Calculated properties

crystal; space group; method; remark; result
CoAl2Si2; C2/m; r2SCAN; -; "unit cell volume 278.8 Å³; number of formula units Z 4; volume per atom 13.94 Å³"
Cl₆GePbRb₂; Pc; r2SCAN; -; "cell volume (Z = 2) 641.8 Å³; volume per atom 32.09 Å³"
zirconium tin platinum selenide ZrSn₂PtSe₈; P2/m; r2SCAN+D3(BJ); -; "unit-cell volume 304.9 Å³; number of atoms in the cell 12; volume per atom 25.41 Å³"
ZrCo6Si4; P-6m2; r2SCAN; -; unit cell volume (Z = 1) 129.1 Å³
ZrGa₂ intermetallic; Cmmm; r2SCAN+rVV10; -; "unit cell volume 210.4 Å³; number of atoms in the cell 12"
Cs2ZnGe3S8; P21/c; r2SCAN+D4; it relaxed far from the starting structure; "unit-cell volume 1552 Å³; number of formula units Z 4"
NiTa2O6; P42/mnm; LAK; -; "unit cell volume 207.7 Å³; number of atoms in the cell 18"
silver tantalum niobium oxide Ag₂TaNbO₆; R3; LDA; -; "cell volume (hexagonal axes) 348.5 Å³; number of formula units Z 3; volume per atom 11.62 Å³"
YMgRhPt intermetallic; F4̄3m; r2SCAN; -; "volume of the conventional unit cell 287.7 Å³; number of atoms in the cell 16"
chalcopyrite As₂CdSi; I4̄2d; SevenNet-l3i5 (machine-learned potential); -; unit cell volume (16 atoms) 397.5 Å³
AlBIn₂N₄; Cm; SevenNet-l3i5 (machine-learned potential); -; "volume of the unit cell (16 atoms) 190.0 Å³; volume per atom 11.88 Å³"
sodium silver manganese fluoride Na₂AgMnF₆; Fm3̄m; PBEsol; -; "volume of the unit cell 591.9 Å³; number of formula units Z 4; volume per atom 14.80 Å³"
sodium lutetium bismuth oxide NaLuBi₂O₆; R3; WC; -; "volume of the conventional unit cell (hexagonal axes) 450.1 Å³; number of formula units Z 3"
octafluoronaphthalene (C₁₀F₈); -; rVV10; -; "cell volume V (Z = 2) 431.6 Å³; volume per atom 11.99 Å³"
Cd₄SSe₃; P4/mmm; PET-OMAD-S (machine-learned potential); -; "cell volume 173.6 Å³; number of formula units Z 1"
Sc₃Re intermetallic; Fm3̄m; PBE; -; "cell volume 313.6 Å³; number of atoms in the cell 16"
lanthanum aluminum germanide La₃AlGe; Fmmm; r2SCAN; -; "unit cell volume 1146 Å³; number of atoms in the cell 40"
lanthanum thallium telluride La₂Tl₂Te; P6₃/mmc; r2SCAN+rVV10; -; volume of the unit cell (Z = 2) 325.1 Å³
USi; Cmcm; r2SCAN; -; "unit cell volume 160.3 Å³; number of atoms in the cell 8"
Pt₄Hg intermetallic; R3̄m; LDA; -; "volume of the conventional unit cell (hexagonal axes) 232.4 Å³; number of atoms in the cell 15"
Mo₃Au₂ intermetallic; I4/mmm; PBEsol; -; "unit cell volume 159.8 Å³; number of atoms in the cell 10"
HgPbSTe; R3m; PBEsol; -; unit cell volume (hexagonal axes, 12 atoms) 372.9 Å³
AsGa₂In₂N₃; P3m1; HSE06; -; "conventional cell volume (Z = 1) 128.1 Å³; volume per atom 16.01 Å³"
hafnium carbide HfC; P6₃/mmc; r2SCAN; -; volume of the unit cell (Z = 2) 59.08 Å³
Br₄I₂Rb₂Te; I4/m; PBEsol; -; unit cell volume (18 atoms) 668.2 Å³
sodium fluoride Na₁₄F₁₃; Fm3̄m; r2SCAN; -; volume of the unit cell (Z = 8) 2769 Å³
PSb; C2/m; r2SCAN; -; "unit cell volume (Z = 4) 222.3 Å³; volume per atom 27.78 Å³"
Rb2SiBrF5; I4mm; r2SCAN+rVV10; -; "conventional cell volume 334.1 Å³; number of atoms in the cell 18"
sodium lithium magnesium telluride NaLiMgTe₂; P3m1; PBEsol; -; "unit cell volume 137.8 Å³; number of atoms in the cell 5"
CN₄SiZr₄; R3m; r2SCAN; -; volume of the unit cell (hexagonal axes, Z = 6) 707.4 Å³
Pt₂Pd₂Co₃Ni intermetallic; C2/m; EAM (force field); -; "cell volume 206.5 Å³; number of formula units Z 2; volume per atom 12.90 Å³"
AsI₆LiTl₂; R3; r2SCAN+rVV10; -; "unit-cell volume (hexagonal axes) 1091 Å³; number of atoms in the cell 30; volume per atom 36.36 Å³"